Simulation summary

Sr2Au2AsPO8 (space group Amm2) / r²SCAN / cell volume V: 413.2 Å³ / number of formula units Z: 2
Sn2PbSi5 (space group Pm) / DFT-LDA / cell volume V (8 atoms): 196.4 Å³
C4H20MnN4Te2 (space group C2/c) / r2SCAN+rVV10 / cell volume V (Z = 4): 1216 Å³
CaSrNb2O6 (space group P4/mmm) / GGA-PBEsol / cell volume V: 127.9 Å³ / number of formula units Z: 1 / volume per atom: 12.79 Å³
Cu2WS2Se2 (space group Fmm2) / PBE+D3(BJ) / cell volume V: 606.1 Å³ / number of atoms in the cell: 28
Fr2PtH4 (space group I4/mmm) / M06-SX / cell volume V: 357.6 Å³ / number of formula units Z: 2 / volume per atom: 25.55 Å³
ordered In0.5Ga0.5S (space group P-3m1) / optB88-vdW / cell volume V: 197.7 Å³ / number of atoms in the cell: 8
In2GaAlSb4 (space group Amm2) / DFT-LDA / cell volume V: 491.7 Å³ / number of formula units Z: 2
PbNb2GaSb2 (space group P-4m2) / mBEEF / cell volume V: 122.2 Å³ / number of atoms in the cell: 6 / volume per atom: 20.37 Å³
Li2BC3N3 (space group Pmmn) / r²SCAN / cell volume V: 262.6 Å³ / number of formula units Z: 2
Li7Si2 (space group P6/mmm) / r²SCAN / cell volume V (Z = 1): 133.3 Å³ / volume per atom: 14.81 Å³
Co2P2O7 (space group P21/c) / MACE-MPA-0 (machine-learned potential) (remark: not the ground state) / cell volume V (Z = 2): 245.8 Å³
Mg3Si2GeSb6 (space group P31m) / MACE-MPA-0 (machine-learned potential) / cell volume V: 386.9 Å³ / number of atoms in the cell: 12 / volume per atom: 32.25 Å³
TiFeCoIn (space group F-43m) / MACE-MPA-0 (machine-learned potential) / cell volume V: 227.7 Å³ / number of formula units Z: 4 / volume per atom: 14.23 Å³
Ba2CaRuSb3 (space group Cmcm) / r²SCAN / cell volume V: 941.9 Å³ / number of atoms in the cell: 28 / volume per atom: 33.64 Å³
CsNa2Li4B7O14 (space group P-1) / r²SCAN / cell volume V (Z = 2): 609.3 Å³
MgSc5Se6 (space group C2/m) / r²SCAN / cell volume V (Z = 2): 489.1 Å³
Hf2TaVC4 (space group Cmmm) / r²SCAN / cell volume V (Z = 2): 180.5 Å³
C12H14Cl2I4N2Pb (space group P21/c) / r2SCAN+rVV10 / cell volume V: 1090 Å³ / number of atoms in the cell: 70
HfIrNi2Ge2 (space group P4mm) / SevenNet-0 (machine-learned potential) / cell volume V: 86.69 Å³ / number of formula units Z: 1
Rb2MnH4 (space group I4/mmm) / r²SCAN (remark: not the ground state; doubtful: it relaxed to a cell whose proportions differ from the given one's by over 8%) / cell volume V: 241.6 Å³ / number of atoms in the cell: 14
IrSiTe (space group P21/c) / HSE / cell volume V (12 atoms): 228.9 Å³ / volume per atom: 19.07 Å³
WMo (space group Cmmm) / GAM / cell volume V (4 atoms): 63.33 Å³
Sc6Te2S (space group C2/m) / PET-OMat-S (machine-learned potential) / cell volume V (Z = 2): 401.3 Å³
Ca2Cu2In (space group Immm) / GGA-PBEsol / cell volume V (10 atoms): 216.3 Å³
VB2 (space group R-3m) / HSE12s+SOC / cell volume V (hexagonal axes, Z = 6): 145.1 Å³
Er3Ni2Sb3O14 (space group C2) / r2SCAN+U / cell volume V: 524.9 Å³ / number of formula units Z: 2
Mg3La3RuPd2 (space group P-62m) / r2SCAN+rVV10 / cell volume V (Z = 1): 209.3 Å³
SnSi4Ge2C3 (space group Cm) / HSE / cell volume V (Z = 2): 300.9 Å³ / volume per atom: 15.04 Å³
Cd4SnSiO8 (space group P2/m) / GGA-PBE / cell volume V (14 atoms): 173.0 Å³ / volume per atom: 12.36 Å³
KAg2SbS4 (space group I-42m) / HSEsol / cell volume V (Z = 2): 396.6 Å³ / volume per atom: 24.79 Å³
BaZrF6 (space group Fm-3m) / GGA-PBEsol / cell volume V: 768.6 Å³ / number of formula units Z: 4